Calculated properties

* RaCa<sub>2</sub>In<sub>6</sub>O<sub>12</sub> in P-6, No. 174: r2SCAN shifted to the HSE06 gap refractive index at 589 nm (across c) 2.03, refractive index at 589 nm (along c) 2.06
* KMn<sub>2</sub>O<sub>4</sub> in P-1, No. 2: r2SCAN+U shifted to the HSE06 gap refractive index at 589 nm (nearly perpendicular to the ab plane) 1.90, refractive index at 589 nm (at 37° from b) 2.24, refractive index at 589 nm (at 41° from a) 2.36
* Rb2SbCl3F2 in P-1: r2SCAN+rVV10 shifted to the HSE06 gap refractive index at 589 nm (nearly perpendicular to the ab plane) 1.80, refractive index at 589 nm (at 30° from a) 1.85, refractive index at 589 nm (at 59° from b) 1.89
* CuTiF<sub>6</sub> in P-1, No. 2: r2SCAN shifted to the HSE06 gap refractive index at 589 nm (nearly perpendicular to the bc plane) 1.56, refractive index at 589 nm (at 13° from c) 1.58, refractive index at 589 nm (at 39° from b) 1.61
* Li2CdGeF8 in Cmmm: r2SCAN shifted to the HSE06 gap refractive index at 589 nm (along a) 1.45, refractive index at 589 nm (along b) 1.47, refractive index at 589 nm (along c) 1.46
* Cs<sub>2</sub>NaRh<sub>3</sub>F<sub>12</sub> in R-3m, No. 166: r2SCAN shifted to the HSE06 gap refractive index at 589 nm (across c) 1.74, refractive index at 589 nm (along c) 1.66
* Tl<sub>2</sub>NpF<sub>6</sub> in Cmcm, No. 63: r2SCAN shifted to the HSE06 gap refractive index at 589 nm (along a) 1.77, refractive index at 589 nm (along b) 1.77, refractive index at 589 nm (along c) 1.75
* Cu(HSeO<sub>3</sub>)<sub>2</sub> in P2<sub>1</sub>/c, No. 14: r2SCAN shifted to the HSE06 gap refractive index at 589 nm (along c) 1.72, refractive index at 589 nm (along b) 1.81, refractive index at 589 nm (perpendicular to the bc plane) 1.87
* olivine Fe<sub>2</sub>SiS<sub>4</sub>: r2SCAN shifted to the HSE06 gap refractive index at 589 nm (along a) 2.80, refractive index at 589 nm (along b) 2.83, refractive index at 589 nm (along c) 2.83
* CdGa<sub>2</sub>TeSe<sub>3</sub> in P1, No. 1: r2SCAN+rVV10 shifted to the HSE06 gap refractive index at 589 nm (at 55° from a) 2.92, refractive index at 589 nm (at 18° from b) 2.95, refractive index at 589 nm (at 25° from c) 3.01
* Sc<sub>2</sub>VO<sub>5</sub> in C2, No. 5: r2SCAN+U shifted to the HSE06 gap refractive index at 589 nm (at 40° from a) 2.20, refractive index at 589 nm (at 40° from c) 2.27, refractive index at 589 nm (along b) 2.31
* K<sub>2</sub>PdPo<sub>2</sub> in Immm, No. 71: r2SCAN+rVV10 shifted to the HSE06 gap refractive index at 589 nm (along a) 3.32, refractive index at 589 nm (along b) 2.85, refractive index at 589 nm (along c) 2.29
* Hf<sub>2</sub>ON<sub>2</sub> in P1, No. 1: r2SCAN shifted to the HSE06 gap refractive index at 589 nm (at 36° from a) 2.56, refractive index at 589 nm (at 54° from a) 2.57, refractive index at 589 nm (at 20° from b) 2.58
* GaTiF<sub>5</sub> in C2/c, No. 15: r2SCAN+U shifted to the HSE06 gap refractive index at 589 nm (at 6° from c) 1.76, refractive index at 589 nm (along b) 1.83, refractive index at 589 nm (nearly perpendicular to the bc plane) 1.89
* Ca<sub>4</sub>SbPO in I4mm, No. 107: r2SCAN shifted to the HSE06 gap refractive index at 589 nm (across c) 3.21, refractive index at 589 nm (along c) 2.89
* KLi4AlO4 in P21/c: r2SCAN shifted to the HSE06 gap refractive index at 589 nm (at 29° from c) 1.61, refractive index at 589 nm (at 48° from a) 1.61, refractive index at 589 nm (along b) 1.62
* GdSbO<sub>2</sub>Br<sub>2</sub> in P4mm, No. 99: r2SCAN+rVV10 shifted to the HSE06 gap refractive index at 589 nm (across c) 2.53, refractive index at 589 nm (along c) 2.37
* FrPb<sub>2</sub>Cl<sub>5</sub> in I4/mcm, No. 140: r2SCAN shifted to the HSE06 gap + spin-orbit coupling refractive index at 589 nm (across c) 2.14, refractive index at 589 nm (along c) 2.05
* NaTl<sub>5</sub>Br<sub>6</sub> in C2/m, No. 12: r2SCAN+rVV10 shifted to the HSE06 gap refractive index at 589 nm (along b) 2.25, refractive index at 589 nm (nearly perpendicular to the ab plane) 2.25, refractive index at 589 nm (at 6° from a) 2.27
* KH<sub>3</sub>P<sub>2</sub>O<sub>6</sub> in P2<sub>1</sub>/c, No. 14: r2SCAN shifted to the HSE06 gap refractive index at 589 nm (along a) 1.55, refractive index at 589 nm (along b) 1.58, refractive index at 589 nm (perpendicular to the ab plane) 1.58
* NaHgAuSe2 in Pccm: r2SCAN+rVV10 shifted to the HSE06 gap refractive index at 589 nm (along a) 2.87, refractive index at 589 nm (along b) 3.26, refractive index at 589 nm (along c) 2.98
* stannite ZnCu₂GeS₄: r2SCAN shifted to the HSE06 gap refractive index at 589 nm (across c) 2.88, refractive index at 589 nm (along c) 3.21; vs lab value: ZnCu2GeS4 (phase not stated): refractive index 2.65 (at 886 nm, at photon energy 1.4 eV)
* PtTeICl in P21/m: r2SCAN+rVV10 shifted to the HSE06 gap refractive index at 589 nm (at 6° from a) 4.76, refractive index at 589 nm (along b) 5.24, refractive index at 589 nm (nearly perpendicular to the ab plane) 5.34
* K<sub>2</sub>PmScSe<sub>4</sub> in P2/m, No. 10: r2SCAN+rVV10 shifted to the HSE06 gap refractive index at 589 nm (perpendicular to the ab plane) 2.39, refractive index at 589 nm (along b) 2.63, refractive index at 589 nm (along a) 2.64
* CdMnBr<sub>4</sub> in R-3m, No. 166: r2SCAN+U+rVV10 shifted to the HSE06 gap refractive index at 589 nm (across c) 2.03, refractive index at 589 nm (along c) 1.99
* Ba<sub>2</sub>Tb<sub>2</sub>Mn<sub>4</sub>O<sub>11</sub> in Ibam, No. 72: r2SCAN+U shifted to the HSE06 gap refractive index at 589 nm (along a) 2.39, refractive index at 589 nm (along b) 2.30, refractive index at 589 nm (along c) 2.26
* K<sub>2</sub>AlF<sub>5</sub>·H<sub>2</sub>O in Cmcm, No. 63: r2SCAN shifted to the HSE06 gap refractive index at 589 nm (along a) 1.39, refractive index at 589 nm (along b) 1.40, refractive index at 589 nm (along c) 1.41
* Sn<sub>2</sub>IF<sub>3</sub> in C222<sub>1</sub>, No. 20: r2SCAN shifted to the HSE06 gap refractive index at 589 nm (along a) 2.31, refractive index at 589 nm (along b) 2.14, refractive index at 589 nm (along c) 2.30
* HgCd<sub>3</sub>Cl<sub>8</sub> in R-3m, No. 166: r2SCAN+rVV10 shifted to the HSE06 gap refractive index at 589 nm (across c) 1.94, refractive index at 589 nm (along c) 1.90
* RbMgRuBr<sub>6</sub> in P312, No. 149: r2SCAN+rVV10 shifted to the HSE06 gap refractive index at 589 nm (across c) 2.06, refractive index at 589 nm (along c) 1.91
* AgBi in Pmma: DFT (PBEsol) (remark: doubtful) refractive index at 589 nm 2.384
* SrIr<sub>4</sub>In<sub>2</sub>Ge<sub>4</sub> in I-42m, No. 121: r2SCAN shifted to the HSE06 gap refractive index at 589 nm (across c) 4.70, refractive index at 589 nm (along c) 4.42